formula	symmetry	case	functional	remark	result
V$_2$Ru$_3$Ir$_3$	P$\bar{6}$m2	neutral vanadium-on-Ru antisite defect, 24 atoms per supercell, pure elements as reference	PET-OMAD-S (machine-learned potential)	-	defect formation energy -0.22 eV
AlVO$_3$	C2/m	120° spin spiral	DFT (LDA)	-	average DOS within approximately ±0.4 eV of the Fermi level 0.549 states/eV per atom; maximum atom-resolved spin moment 1.156 Bohr magnetons; ΔE vs. the state converged from a ferromagnetic initial guess 45.22 meV per V atom
FeInF$_6$	R$\bar{3}$	-	r2SCAN+U and HSE06	-	frequency of the strongest IR mode 508 1/cm; integrated IR intensity (strongest peak) 1041 km/mol; IR intensity summed over all modes 2601 km/mol; largest ω$_{LO}$ among the polar modes 638 1/cm
MgCdSi2As4	I-4	P on Si's site, site 2d at 0 0.5 0.75, in the growth that favours it most	r2SCAN with HSE06 band edges	further charges may be stable	formation energy (charge +1, Fermi level at VBM) 0.27 eV; formation energy (charge 0, Fermi level at VBM) 1.67 eV; formation energy (charge -1, Fermi level at VBM) 3.01 eV; formation energy (charge -2, Fermi level at VBM) 5.18 eV; formation energy (charge -3, Fermi level at VBM) 7.39 eV
Li$_4$CeSc$_3$Se$_8$	R$\bar{3}$m	-	DFT-r2SCAN	-	theoretical bandgap 0.19 eV
Sr2MgAs2	Cmc21	Se on As's site, site 4a at 0 0.44 0.8, in the growth that favours it most	r2SCAN+rVV10 with HSE06 band edges	further charges may be stable	defect formation enthalpy with the Fermi energy at midgap 0.38 eV
HgZn$_2$Te$_3$	Cc	-	DFT-HSE06	-	theoretical minimum direct band gap 1.44 eV; theoretical band-gap energy (incl. SOC) 1.14 eV; theoretical smallest direct gap including spin–orbit coupling (SOC) 1.14 eV
TiNb	Fd-3m	-	BEEF-vdW	-	lowest zone-center optical phonon frequency (negative if imaginary) 106.0 1/cm
C15 HfW2	Fd-3m	-	DFT-r2SCAN	-	ε$_1$ at 633 nm 10; imaginary permittivity ε″ at 633 nm 35
MgFe(SeO4)2	I-4m2	-	r2SCAN+U	-	formation energy per atom -1.29 eV/atom
NbPt$_6$Ga	P4/mmm	-	DFT-r2SCAN	-	V/N 15.3 Å^3/atom
C$_{12}$H$_{12}$O$_7$	P$\bar{1}$	-	r2SCAN+rVV10 shifted to the HSE06 gap	-	n at 589 nm along the indicatrix axis 37° from the crystallographic c axis 1.51; index of refraction at 33° to the b-axis for a wavelength of 589 nm 1.85; refractive index at 589 nm for light polarized at 46° to a 1.96
KHg(CN)$_2$I	Cmcm	-	r2SCAN shifted to the HSE06 gap+SOC	-	RI (long-wavelength limit) 1.90; high-frequency dielectric constant 3.62; n at 589 nm 1.98; Δn (long-wavelength limit) 0.044; birefringence at 589 nm 0.073; Abbe value 14
Cd$_2$OTe	I$\bar{4}$2d	-	DFT-HSE06	-	theoretical bandgap 0.44 eV
NaNdP4O12	P21/c	-	DFT-r2SCAN	-	bulk modulus K 51 GPa
CdZnSn$_2$Sb$_4$	I$\bar{4}$	gap: own, wavelength: 193, period: 100, width: 30, height: 150	Meep, on r2SCAN+rVV10	-	wire grid polarizer contrast ratio at 193 nm 10.2 dB; optical transmission through the wire-grid polarizer (WGP) at 193 nm 27 %